With r2SCAN+rVV10, we obtain for CrSBr (space group I41md, #109) a maximum eigenvalue of the hole effective-mass tensor of 6.60 m₀, a separation ΔE between the top valence band and the next lower band at the hole band edge of 0.14 eV, a minimum energy separation to the next conduction band for states near the CBM of 0.00 eV and a closest approach in energy of the top valence band to the next lower band around the VBM of 0.00 eV.